ScInNb2S8 in P2
functional: r2SCAN+D3(BJ)-ATM
hole effective mass (harmonic mean over directions): 0.381 m₀
maximum zone-centre phonon frequency ω_max of the modelled cell: 407.8 cm^-1

In2Ga4Te3SSe2 in Cm
functional: r2SCAN+D3(BJ)
hole effective mass (harmonic mean over directions): 0.770 m₀
mixing enthalpy with respect to Cm InGa2Te2Se and Cm InGa2S2Se: 17.44 meV per atom

ZnBe2S2Se in C222
functional: DFT (PBEsol)
remark: doubtful
hole effective mass (harmonic mean over directions): 0.459 m₀

B7P2AsSb4 in R3m
functional: r2SCAN meta-GGA
hole effective mass (harmonic mean over directions): 0.249 m₀